DFT results

With DFT-HSE06, we obtain for CaMn2Si2N (I4/mmm) (remark: not the ground state; doubtful) a cell volume V of 193.4 Å³ and a number of atoms in the cell of 12.

Calculations on PtZr3S6Se2 (R-3m) with MACE-MPA-0+D3(BJ) (machine-learned potential) yield a cell volume V (hexagonal axes, Z = 3) of 805.4 Å³.

With DFT-r2SCAN, we obtain for δ-TaON a cell volume V (12 atoms) of 157.0 Å³.

With DFT-r2SCAN, we obtain for IrPd21Ge8Te6 (Cm) a cell volume V (Z = 2) of 1267 Å³.

With vdW-DF-cx, we obtain for spinel ZnCr2S4 (Fd-3m) a cell volume V (Z = 8) of 969.9 Å³.

With r2SCAN+U, we obtain for RbFeO2 (Pna21) a cell volume V (16 atoms) of 275.8 Å³ and a volume per atom of 17.24 Å³.

Calculations on zinc hafnium oxide (ZnHfO3) (R-3) with HSE06+D3 yield a cell volume V (hexagonal axes) of 340.5 Å³ and a number of atoms in the cell of 30.

With DFT-PBEsol, we obtain for SiO2 (C2221) a cell volume V (24 atoms) of 324.3 Å³ and a volume per atom of 13.51 Å³.

With DFT-r2SCAN, we obtain for rubidium copper oxide (RbCuO) (I4/mmm) a cell volume V (24 atoms) of 522.8 Å³.

Calculations on HgZn3S2Se2 (P3m1) with DFT-r2SCAN yield a cell volume V (8 atoms) of 181.1 Å³ and a volume per atom of 22.64 Å³.

Calculations on CsGeBr2F (Cm) with DFT-r2SCAN yield a cell volume V of 331.5 Å³ and a number of formula units Z of 2.

Calculations on intermetallic La2Mg12Ga7 (P-3) with DFT-r2SCAN yield a cell volume V (21 atoms) of 460.5 Å³.

With PET-OMAD-S (machine-learned potential), we obtain for indium selenide (In2Se) (C2/m) a cell volume V (12 atoms) of 312.9 Å³.

Calculations on W3MoN6 (P21) with DFT-r2SCAN yield a cell volume V of 210.0 Å³ and a number of formula units Z of 2.

Calculations on PKU-5 (Al4B6O15) with DFT-r2SCAN yield a cell volume V (hexagonal axes, Z = 3) of 734.2 Å³ and a volume per atom of 9.790 Å³.

Calculations on PtMoO4 (P21212) with DFT-PBEsol yield a cell volume V (12 atoms) of 131.7 Å³.

With DFT-r2SCAN, we obtain for silver copper selenide (AgCuSe3) (C2/c) a cell volume V of 905.6 Å³ and a number of formula units Z of 8.

With DFT-r2SCAN, we obtain for niobium vanadium tin hydride (Nb2VSnH) (Ama2) a cell volume V (Z = 4) of 290.0 Å³.

With r2SCAN+U, we obtain for LuFe2O4 (P2/m) a cell volume V of 172.5 Å³ and a number of formula units Z of 2.

With DFT-PBE, we obtain for TaNbCN (C2) a cell volume V (32 atoms) of 359.8 Å³ and a volume per atom of 11.24 Å³.

Calculations on scandium aluminum nitride (ScAlN2) (R3m) with TM yield a cell volume V (hexagonal axes) of 298.1 Å³, a number of formula units Z of 6 and a volume per atom of 12.42 Å³.

Calculations on intermetallic La4RhAg3 (Pmm2) with DFT-PBEsol yield a cell volume V of 210.1 Å³ and a number of formula units Z of 1.

With DFT-PBEsol, we obtain for palladium nickel germanide (PdNiGe2) (Pmc21) a cell volume V of 115.7 Å³, a number of formula units Z of 2 and a volume per atom of 14.46 Å³.

Calculations on Nd2Cr3O12 (C2/c) with r2SCAN+U yield a cell volume V of 928.9 Å³, a number of atoms in the cell of 68 and a volume per atom of 13.66 Å³.

Calculations on CsRb3OBr2 (Immm) with DFT-r2SCAN yield a cell volume V (14 atoms) of 544.5 Å³ and a volume per atom of 38.90 Å³.

With PET-OMat-S (machine-learned potential), we obtain for intermetallic NbMoRuCu (F-43m) a cell volume V of 240.5 Å³, a number of formula units Z of 4 and a volume per atom of 15.03 Å³.

Calculations on Tl2Cu(CO3)2 (P21/c) with r2SCAN+U yield a cell volume V of 634.0 Å³ and a number of atoms in the cell of 44.

With r2SCAN+rVV10, we obtain for C15H10BrClO (P-1) a cell volume V (56 atoms) of 603.1 Å³.

Calculations on intermetallic ScCdAg2 (P4mm) with vdW-DF2 yield a cell volume V (Z = 1) of 86.98 Å³.

Calculations on CaF2-type NiSi2 with DFT (LDA) yield a cell volume V of 153.7 Å³, a number of atoms in the cell of 12 and a volume per atom of 12.81 Å³.

Calculations on intermetallic Mn3Cu (Pmmn) with MACE-MPA-0 (machine-learned potential) yield a cell volume V (Z = 2) of 95.34 Å³.

Calculations on intermetallic CaAgAl (P-6m2) with DFT-r2SCAN yield a cell volume V of 68.73 Å³, a number of formula units Z of 1 and a volume per atom of 22.91 Å³.